rhombohedral BaIn₂Se₂ (01-18) surface (#166)
functional: r2SCAN+rVV10
surface energy γ: 0.37 J m-2

trigonal Ba₂NH (11-20) surface (#164), 7.7-Å-thick slab
functional: DFT (LDA)
remark: doubtful: it includes the strain energy of another functional's geometry
surface energy γ: 0.64 J m-2

monoclinic KCuO₂ (20-1) surface (#12)
functional: r2SCAN+U
surface energy γ: 0.29 J m-2

Na5LiB6O12 (C2), (101) surface
functional: DFT-r2SCAN
surface energy γ: 0.52 J m-2

maleevite (BaSi₂B₂O₈), (210) surface
functional: DFT-r2SCAN
surface energy γ: 0.79 J m-2

Cu2CdSiTe2S2 (C2), (100) surface, ending in half a plane of Cu over Te
functional: DFT-r2SCAN
surface energy γ: 0.27 J m-2

Dy6Ni2Ga (Immm), (100) surface, no spin
functional: DFT-r2SCAN
surface energy γ: 1.18 J m-2

Ti2ZnAl3 (P63/mmc), (10-10) surface, 4.4 Å film
functional: DFT-r2SCAN
surface energy γ: 1.73 J m-2

tetragonal Fe₃B₂ (101) surface (#127), 6.3-Å-thick slab
functional: DFT-HSE06
remark: doubtful: it includes the strain energy of another functional's geometry
surface energy γ: 3.09 J m-2

Ba8La (I4/mmm), (001) surface
functional: DFT-r2SCAN
surface energy γ: 0.32 J m-2

orthorhombic Zn₂OH(OH) (#31), (010) surface
functional: DFT-r2SCAN
surface energy γ: 0.15 J m-2

tetragonal Be₂GeSiN₄ (001) surface (#121)
functional: DFT-r2SCAN
surface energy γ: 2.73 J m-2

cubic MoCr (110) surface (#221), 8.4-Å-thick slab
functional: DFT-HSE06
remark: doubtful: it includes the strain energy of another functional's geometry
surface energy γ: 3.53 J m-2

monoclinic Mg₅CrS₆ (10-1) surface (#12), S termination above Mg₅CrS₄
functional: DFT-r2SCAN
surface energy γ: 0.47 J m-2

CaIr2P2 (I4/mmm), (001) surface
functional: DFT-r2SCAN
surface energy γ: 0.57 J m-2

monoclinic Ba₂Si₃O₈ (100) surface (#4), O termination above Ba
functional: DFT-r2SCAN
surface energy γ: 0.81 J m-2